HSE06 run on BaSr2GaO4F (I4/mcm), Ba vacancy (remark: further charges may be stable) finished: ε(+2/0) − E_v = 0.02 eV, E_c − ε(+2/0) = 5.71 eV, ε(0/-2) − E_v = 1.15 eV, E_c − ε(0/-2) = 4.58 eV
r2SCAN run on ScMoSi (Pnma) finished: atomic volume = 16.9 A^3/atom
HSE06 + spin-orbit coupling run on Sr₃AlAs₃ (Cmce) finished: intrinsic S at T = 900 K (DOS scattering model) = -746 μV/K
AM05 run on Mg₄RhNi (I422), neutral nickel antisite on the magnesium site, 24-atom cell finished: density of states within about 0.4 eV of the Fermi energy = 0.572 states/eV per atom
r2SCAN run on Li3Cu4Ga2 (P-3m1) finished: atomic volume = 12.6 A^3/atom
SG4 run on MgCd₂HgSSe₃ (Pm) finished: polycrystalline longitudinal sound velocity = 3.600 km s⁻¹, aggregate shear-wave velocity V_S = 1.627 km s⁻¹, Debye temperature from elastic constants = 182.2 K
r2SCAN+rVV10 run on RbTbCdTe₃ (Cmcm) finished: enthalpy of formation = -1.28 eV per atom
r2SCAN+rVV10 run on SbSCl (Pnma) finished: average Sb Bader charge = 1.42 e, average S Bader charge = -0.79 e, average Cl Bader charge = -0.63 e
r2SCAN+U run on Mg₇FeSi₄O₁₆ (P1̄) finished: √⟨u_a²⟩ of Mg at 298 K = 0.071 Å, rms vibrational amplitude of Mg in the b direction at 298 K = 0.072 Å, Mg c-axis RMS displacement at 298 K = 0.074 Å, √⟨u_a²⟩ of Fe at 298 K = 0.065 Å, rms vibrational amplitude of Fe in the b direction at 298 K = 0.068 Å, Fe c-axis RMS displacement at 298 K = 0.081 Å
LAK run on TiRu₄Si₃ (Pmmm) finished: atomic volume = 13.2 A^3/atom
WC run on LaInSeS (Pm) (remark: without LO-TO splitting) finished: highest Γ-point phonon frequency = 205 1/cm
r2SCAN run on CrNi₆In (P4/mmm) finished: resistivity–mean free path product along the worst axis = 17.3 ×10⁻¹⁶ Ω m², current spin polarization = -1 %
r2SCAN run on BaSrCu₂Si₄ (Amm2), 1 + 1 superlattice finished: enthalpy of formation = -0.33 eV per atom
r2SCAN+rVV10 shifted to the HSE06 gap run on Cs₂CaEuSb₂ (P4̄m2) finished: theoretical absorption threshold measured from the band-gap energy = 0.09 eV, absorption threshold for vertical transitions at α = 10 μm⁻¹ = 2.44 eV, direct absorption coefficient at 589 nm = 1.2 per μm, ideal PCE at 0.5 μm absorber thickness (direct transitions only) = 20.0 %
r2SCAN run on LaFeZr₂N₄ (Cmcm) finished: relative change in magnetic moment per unit volumetric strain, (dM/M)/(dV/V) = 0.89, modulus of hydrostatic compression = 196 GPa
r2SCAN+rVV10 and r2SCAN run on Ba4CaS5 (R-3m) finished: strongest IR peak position = 160 1/cm, integrated IR intensity (strongest peak) = 1904 km/mol, combined IR intensity of all vibrational modes = 3912 km/mol, highest longitudinal-optic (LO) polar mode frequency = 287 1/cm
PBEsol run on GaAl₃P₃As (Amm2) finished: lowest zone-center optical phonon frequency (negative if imaginary) = 71.86 1/cm
r2SCAN run on Zr₅ZnIn₃ (P6₃/mcm) finished: mean atoms-in-molecules (AIM) basin volume for Zr = 17.9 Å³, mean atoms-in-molecules (AIM) basin volume for Zn = 20.1 Å³, mean atoms-in-molecules (AIM) basin volume for In = 28.3 Å³
r2SCAN run on NiGe₃P₄ (I4̄2m), at 300 K finished: 50% quantile of the κ_L-weighted phonon frequency distribution = 70 1/cm, 90% quantile of the κ_L-weighted phonon frequency distribution = 127 1/cm
HSE06 + spin-orbit coupling run on TeSe₄ (Cc), electrons in the conduction band finished: Seebeck coefficient (1e+18 cm⁻³ doping, 600 K) = -692 μV/K, Seebeck coefficient (1e+19 cm⁻³ doping, 600 K) = -494 μV/K, Seebeck coefficient (1e+20 cm⁻³ doping, 600 K) = -296 μV/K, Seebeck coefficient (1e+21 cm⁻³ doping, 600 K) = -107 μV/K
r2SCAN run on Ag₂CuRhF₆ (P2₁/c) finished: EFG tensor eigenvalue V_zz for Rh = -0.90 ×10²¹ V/m², η_Q(Rh) = 0.49
MS2 run on CrMoNi₈ (P4/m) (remark: doubtful: it includes the strain energy of another functional's geometry) finished: enthalpy of formation = 0.04 eV per atom
r2SCAN run on Al₃CrS₆ (R3), at 600 K finished: cutoff frequency for 50% of the phonon heat transport in 100 nm grains = 96 1/cm, cutoff frequency for 90% of the phonon heat transport in 100 nm grains = 240 1/cm
r2SCAN+rVV10 run on Ba₅Sb₃ (P6₃/mcm) finished: Δa/a_0 in percent at a ΔV/V_0 of 1% = 0.20, percent change in lattice parameter c per 1% change in volume = 0.61